crystal, symmetry, system, theory, remark, result
alpha-aluminum(III) oxide, R-3c, C–C complex (C_O–C_Al), HSE06, the host may rearrange around C_Al–C_O(+7); C_Al–C_O(+7) may not be converged; C_O(+6) may not be converged; a level of C_Al–C_O may be missing, Eb for Fermi energy at the valence band edge (positive means attraction) -0.13 eV
baddeleyite-type hafnium(IV) oxide, -, N–N complex (N_O–N_O), HSE06, N_O–N_O(+6) may not be converged; the host may rearrange around N_O(+6); N_O(+6) may not be converged, Eb for Fermi level at the host's own trapped hole's level (positive means attraction) -1.91 eV
β-Ga2O3, C2/m, interstitial O next to interstitial O, r2SCAN, O_i–O_i(-4) may not be converged, Eb for (O_i–O_i)′′′′ from O_i′′ + O_i′′ (positive means attraction) -0.07 eV
m-zirconium(IV) oxide, -, Mg–C complex (Mg_Zr–C_O), PBE0, the host may rearrange around C_O–Mg_Zr(+6); C_O–Mg_Zr(+6) may not be converged; C_O(+6) may not be converged, Eb for (C_O–Mg_Zr)^•••••• from C_O^•••••• + Mg_Zr^× (positive means attraction) 1.65 eV